Calculated properties

Formula & Symmetry & Theory & Field gradient Vzz (Na) [×10²¹ V/m²] & Field gradient's asymmetry (Na) & Quadrupole coupling size (Na) [MHz] & Highest NQR line (Na) [MHz] & Field gradient Vzz (U) [×10²¹ V/m²] & Field gradient's asymmetry (U) \\
\hline
UNaO3Cl & P21/m & r2SCAN+rVV10 & -0.49 & 0.56 & 1.24 & 0.653 & 65.9 & 0.80 \\